With r2SCAN, we obtain for β-Ni3Sb an interband ε2 (3 eV) of 9.8 and an interband ε2 (5 eV) of 8.0.